Simulation summary

barium pyroborate (Ba2B2O5) [#14] | r2SCAN | energy above hull: 11 meV/atom | cohesive energy: 6.37 eV/atom | density: 4.43 g/cm³
monoclinic HfO2 [P21/c], +2% uniaxial strain along [001] | OFR2 | calculated band gap: 4.12 eV; vs experiment: unstrained HfO2 (monoclinic, P21/c): band gap 5.8 eV
K2NaInAs2 [#72] | r²SCAN+rVV10 | isochoric specific heat at 298 K: 0.395 J/(g K)
Sr2MnTe2F2(110) surface [#115], Sr2Te2-terminated, with MnF2 beneath, from the bulk band edges | r2SCAN | surface ionization energy: 4.81 eV